First-principles data

With r2SCAN meta-GGA, we obtain for Ta₂V₃Co intermetallic (No. 166) a minimum vanadium–cobalt bond distance d_min of 2.48 angstrom, a smallest vanadium–vanadium separation d_min of 2.48 angstrom and a minimum tantalum–vanadium bond distance d_min of 2.89 angstrom. Calculations on NiRuAl2 (Fm-3m) with r2SCAN meta-GGA yield a minimum nickel–aluminum bond distance d_min of 2.53 angstrom and a minimum ruthenium–aluminum bond distance d_min of 2.53 angstrom.